First-principles data

* HfZr3Cu2 (No. 123): DFT-r2SCAN net spin moment (with spin-orbit coupling) 1.00 μB per formula unit
* Si2Ge3C (Imm2), +0.75% shear strain between [010] and [100]: DFT-PBEsol lowest optical phonon at the zone centre (negative if imaginary) 88.72 cm⁻¹